DFT-PBEsol run on chalcopyrite LiInTe2 in I-42d finished: volume = 32.4 Å³ per atom
vdW-DF3-opt2 run on matlockite-type BiOBr finished: lattice constant a = 3.941 Å, lattice constant c = 8.127 Å; vs experiment: a = 3.928, c = 8.116 Å (tetragonal)
DFT-PBEsol run on Fe₂PtNi₃ in #123, -2.4% (001) biaxial strain finished: strain normal to the (001) plane = 2.715 %
r2SCAN+U+rVV10 run on CrSiF₆·4H₂O in #14 finished: vibrational free energy (50 K) = 168 meV/atom, vibrational free energy (100 K) = 167 meV/atom, vibrational free energy (200 K) = 160 meV/atom, vibrational free energy (298 K) = 147 meV/atom, vibrational free energy (600 K) = 80 meV/atom, vibrational free energy (1000 K) = -53 meV/atom
r2SCAN+rVV10 run on Cs₂TlYCl₆ in #14 finished: hole mass (at 19° from the normal to the ab plane) = 1.1 m_e, hole mass (at 19° from a) = 1.2 m_e, hole mass (along b) = 1.6 m_e
HSE06+D3 run on CTe₂ in #60, +1.2% (001) biaxial strain finished: longest distance from Te to its first shell of neighbours = 1.895 Å
DSH run on BaSrOTe in #28, (2,2) superlattice finished: calculated band gap = 3.27 eV
DFT-r2SCAN run on PtAgAu₄ in #65 finished: bulk modulus = 159 GPa
DFT-r2SCAN run on SrPdIn₂Si in #107 finished: formation energy = -0.58 eV per atom
r2SCAN+rVV10 run on Pd₃Sn(100) covered by sodium(110), fit 3 finished: work of separation = 1.76 J/m², shortest distance across = 2.82 Å, contact potential = -2.02 eV
DFT-HSE06 run on tetragonal perovskite BaTiO₃, molybdenum at an interstitial site (Moᵢ) (remark: further charges may be stable; By its imaginary polar vibration the perfect crystal would distort at 0 K, and these numbers are for the undistorted form) finished: transition level above valence band (+2/+1) = 2.90 eV, transition level below conduction band (+2/+1) = 0.45 eV
DFT-HSE06 run on CuIn₃ in #11 (remark: doubtful: it includes the strain energy of another functional's geometry) finished: formation energy = 0.00 eV per atom